DFT results

monoclinic lead titanium oxide (Cc)
functional: r²SCAN
cell volume (40 atoms): 596.4 Å³
volume per atom: 14.91 Å³

tetragonal Ca₆AgAuAl₄ (I4/mmm)
functional: PET-OMat-S (machine-learned potential)
cell volume: 609.7 Å³
number of formula units Z: 2

hexagonal SrPd₂Zn₃ (P6/mmm)
functional: r²SCAN
cell volume (Z = 1): 109.9 Å³
volume per atom: 18.32 Å³

orthorhombic Fr₂TeS₂ (Cmc2₁)
functional: r²SCAN+rVV10
cell volume: 745.2 Å³
number of atoms in the cell: 20